formula; space group; theory; result
GaAl3N4; P-43m; r2SCAN; "largest phonon frequency in the Brillouin zone 874 cm⁻¹; highest LO phonon frequency at Γ 874 cm⁻¹; average phonon frequency 504 cm⁻¹; first-moment Debye temperature 967 K; widest phononic band gap 16 cm⁻¹; zero-point energy 93.8 meV atom⁻¹"
WInO4; #14; r²SCAN+U; "largest phonon frequency in the Brillouin zone 839 cm⁻¹; average phonon frequency 353 cm⁻¹; first-moment Debye temperature 678 K; widest phononic band gap 7 cm⁻¹; zero-point energy 65.7 meV atom⁻¹; specific heat capacity at constant volume cV (T = 298 K) 0.317 J g⁻¹ K⁻¹"
ScCuBaSe3; #63; r2SCAN; "largest phonon frequency in the Brillouin zone 263 cm⁻¹; highest LO phonon frequency at Γ 263 cm⁻¹; average phonon frequency 134 cm⁻¹; first-moment Debye temperature 256 K; widest phononic band gap 0 cm⁻¹; zero-point energy 24.8 meV atom⁻¹"
Zn3Mg2SeS4; #119; r2SCAN; "largest phonon frequency in the Brillouin zone 406 cm⁻¹; highest LO phonon frequency at Γ 406 cm⁻¹; average phonon frequency 215 cm⁻¹; first-moment Debye temperature 412 K; zero-point energy 40.0 meV atom⁻¹"
Rh2CaO4; #62; r2SCAN; "largest phonon frequency in the Brillouin zone 668 cm⁻¹; highest LO phonon frequency at Γ 668 cm⁻¹; average phonon frequency 376 cm⁻¹; first-moment Debye temperature 722 K; widest phononic band gap 50 cm⁻¹; zero-point energy 70.0 meV atom⁻¹"
ZrAl3-type Pd3Mn; -; r2SCAN; "largest phonon frequency in the Brillouin zone 232 cm⁻¹; average phonon frequency 147 cm⁻¹; first-moment Debye temperature 281 K; widest phononic band gap 0 cm⁻¹; zero-point energy 27.3 meV atom⁻¹; specific heat capacity at constant volume cV (T = 298 K) 0.255 J g⁻¹ K⁻¹"
germanium diiodide (GeI2); #186; r²SCAN+rVV10; "largest phonon frequency in the Brillouin zone 188 cm⁻¹; average phonon frequency 81 cm⁻¹; first-moment Debye temperature 156 K; widest phononic band gap 0 cm⁻¹; zero-point energy 15.1 meV atom⁻¹; specific heat capacity at constant volume cV (T = 298 K) 0.226 J g⁻¹ K⁻¹"
V6C5; P3112; r2SCAN; "largest phonon frequency in the Brillouin zone 826 cm⁻¹; average phonon frequency 455 cm⁻¹; first-moment Debye temperature 873 K; widest phononic band gap 145 cm⁻¹; zero-point energy 84.6 meV atom⁻¹; specific heat capacity at constant volume cV (T = 298 K) 0.506 J g⁻¹ K⁻¹"